DFT results

Crystal  Space group  System  Theory  Remark  Result
NaLa2SbO6  R-3  -  DFT-r2SCAN  -  effective mass of electrons in the (001) plane 1.2 mₑ; effective mass of electrons along the crystallographic c axis 0.69 mₑ
Tl2SnO3  Pnma  -  DFT-r2SCAN  -  average QTAIM atomic volume of Tl 26.7 Å³; average QTAIM atomic volume of Sn 10.6 Å³; average QTAIM atomic volume of O 13.7 Å³
YB2 (10-11)/trigonal La2O3 (0001) stack  -  -  r²SCAN+rVV10 with HSE06 band edges  this method failed a lab check: a barrier's change between two metals on one substrate  electron Schottky barrier 1.17 eV; hole Schottky barrier 4.11 eV
ordered Ca2Mg0.5Zn0.5O3  C2/m  -  DFT-PBEsol  -  formation energy from the elements -2.67 eV per atom
Th2NSbO  P3m1  -  HISS  -  calculated bandgap 0.35 eV
Sr6CdHf(BO3)6  R-3  temp. 300 K  DFT-r2SCAN  -  lattice thermal conductivity (k_L) 1.6 W m⁻¹ K⁻¹; lattice thermal conductivity κ_pure of isotopically pure material 1.6 W m⁻¹ K⁻¹; phonon thermal conductivity for a grain size of 100 nm 1.3 W m⁻¹ K⁻¹; thermal diffusivity α (lattice only) 0.69 mm²/s; constant-volume volumetric heat capacity ρc_v 2.26 MJ/(m³ K); mode-heat-capacity-weighted average anharmonic linewidth as a percentage of frequency 3.7
TbOsGa3  Pm-3m  -  DFT-r2SCAN  -  DOS at the Fermi level 0.39 per eV per atom
Y2NiPt3Al4  P-4m2  -  DFT-r2SCAN  -  yttrium electric field gradient (V_zz) 4.43 ×10²¹ V/m²; asymmetry parameter η of the Y EFG tensor 0.06; nickel electric field gradient (V_zz) -2.55 ×10²¹ V/m²; asymmetry parameter η of the Ni EFG tensor 0.00; magnitude of e²qQ/h at the Ni site 9.98 MHz; highest pure quadrupole resonance frequency of nickel 4.99 MHz
NbAu5  Cmmm  -  DFT-PBEsol  -  density of states N(E) averaged over approximately E_F ± 0.2 eV 0.873 states/eV per atom; arithmetic mean of the Voigt and Reuss shear moduli 33.62 GPa; Young's modulus (Voigt–Reuss–Hill average) 94.93 GPa; ν_VRH 0.412; speed of sound (longitudinal, polycrystalline) 3.588 km s⁻¹; polycrystalline shear wave velocity 1.390 km s⁻¹
GaVO4  Cmcm  +1.5% uniaxial strain along [100], other dimensions held  DFT-HSE06  -  mean NN distance 1.745 angstrom; min. O–1NN distance 1.640 angstrom; largest O–ligand distance in the first coordination shell 2.018 angstrom
TiV3Mo4  P4/mmm  -  DFT-r2SCAN  -  calculated bandgap 0.00 eV
Cs3Mo2Br9  P63/mmc  at 300 K  r²SCAN+U+rVV10  -  upper cut-off frequency enclosing 50% of the integrated spectral thermal conductivity κ(ω) for 100 nm grains 26 1/cm; upper cut-off frequency enclosing 90% of the integrated spectral thermal conductivity κ(ω) for 100 nm grains 66 1/cm